DFT results

According to HSE06 with spin–orbit coupling, hole-type charge carriers in KLa2NbO6 (space group C2/m) (remark: The holes are so heavy that they may hop rather than move in bands, which the calculation assumes) has a highest power factor over relaxation time (300 K) of 13 ×10¹⁰ W/(m K² s), a highest power factor over relaxation time (600 K) of 14 ×10¹⁰ W/(m K² s) and a highest power factor over relaxation time (900 K) of 14 ×10¹⁰ W/(m K² s). At the MS1 level, Mn2BiSb3 (space group Fmm2) shows a net moment of 1.16 μB per atom. According to PET-OMat-S (machine-learned potential), V2Mn (space group I4/mmm) (under biaxial strain of -1.5% in the (110) plane) has an energy relative to the unstrained cell of 5.768 meV/atom and a mean in-plane stress, positive in tension of -5.106 GPa. At the r²SCAN+rVV10 level, Sr2P7I (space group P2_13) shows a gap slope with pressure of -27.3 meV/GPa, a calculated gap slope with log volume of 0.93 eV, a calculated least direct gap slope with log volume of 0.96 eV and a hydrostatic bulk modulus of 34.2 GPa. At the r2SCAN meta-GGA level, Fe3Ni2 (space group P4/mmm) shows a magnetisation of 2.01 T and a spin polarisation at Fermi level of -59 %. Experiment gives Fe0.6Ni0.4 (alloy, L1_0, P4/mmm) a saturation magnetisation of 1.847 T (film). At the r2SCAN meta-GGA level, Sr5Au2In (space group I4/mcm) shows a nearest neighbours (Au–Au) of 2.98 Å, a nearest neighbours (Sr–Au) of 3.29 Å and a nearest neighbours (Sr–In) of 3.60 Å. At the r2SCAN meta-GGA level, SrCaAl4 (space group F-43m) shows an elastic constant (C11) of 110 GPa, an elastic constant (C12) of 28.7 GPa and an elastic constant (C44) of 42.7 GPa. According to r2SCAN meta-GGA, a (001) slab of parakeldyshite (Na2ZrSi2O7) (terminated by NaO over SiO, from the bulk band edges) has a surface electron affinity of -0.24 eV. At the HSE06 hybrid DFT level, In replacing Ta (In(Ta)) in B-tantalum pentoxide (remark: further charges may be stable) shows a transition level above valence band (0/-1) of 0.87 eV, a transition level below conduction band (0/-1) of 3.83 eV, a transition level above valence band (-1/-2) of 1.27 eV and a transition level below conduction band (-1/-2) of 3.43 eV. According to r2SCAN meta-GGA, Ca2GeSiN4 (space group I-4) (remark: signs depend on the cell's orientation) has an ions' part of the Pockels coefficient (r63) of -2.19 pm/V, an ions' part of the Pockels coefficient (r41) of -0.58 pm/V, an ions' part of the Pockels coefficient (r51) of 0.23 pm/V and an ions' part of the Pockels coefficient (r13) of 0.19 pm/V. At the HSE06 hybrid DFT level, GaAl4N2As3 (space group R3m) (remark: doubtful: it includes the strain energy of another functional's geometry) shows an energy of formation of -0.42 eV per atom. According to r2SCAN meta-GGA, perovskite-type NdRh3B has an absorption of a small sphere in water (400 to 700 nm) of 11 μm²/μm³ and an absorption of a small sphere in water (700 to 1350 nm) of 3.6 μm²/μm³.